{"compound": "CoIrLa6", "space_group": "R-3", "method": "r²SCAN", "hull distance [meV atom⁻¹]": 64, "cohesive energy [eV/atom]": 4.66, "electronic DOS g(EF) [per eV per atom]": 0.87, "band value of the electronic specific heat coefficient [mJ/(mol K²)]": 16.48, "crystal density [g/cm³]": 6.57, "formation enthalpy with spin-orbit coupling [eV/atom]": -0.223}
{"compound": "Cd2CsRbSb2", "space_group": "P4mm", "method": "r2SCAN+rVV10", "hull distance [meV atom⁻¹]": 4, "cohesive energy [eV/atom]": 2.16, "electronic DOS g(EF) [per eV per atom]": 0.08, "band value of the electronic specific heat coefficient [mJ/(mol K²)]": 1.20, "crystal density [g/cm³]": 5.44, "formation enthalpy with spin-orbit coupling [eV/atom]": -0.518}
{"compound": "B2RhW2", "space_group": "P4/mbm", "method": "r²SCAN", "hull distance [meV atom⁻¹]": 83, "cohesive energy [eV/atom]": 7.03, "electronic DOS g(EF) [per eV per atom]": 0.33, "band value of the electronic specific heat coefficient [mJ/(mol K²)]": 3.90, "crystal density [g/cm³]": 14.68, "formation enthalpy with spin-orbit coupling [eV/atom]": -0.267}
{"compound": "Ni2Si3W", "space_group": "Pmc2_1", "method": "r²SCAN", "hull distance [meV atom⁻¹]": 47, "cohesive energy [eV/atom]": 5.59, "electronic DOS g(EF) [per eV per atom]": 0.21, "band value of the electronic specific heat coefficient [mJ/(mol K²)]": 2.88, "crystal density [g/cm³]": 8.33, "formation enthalpy with spin-orbit coupling [eV/atom]": -0.363}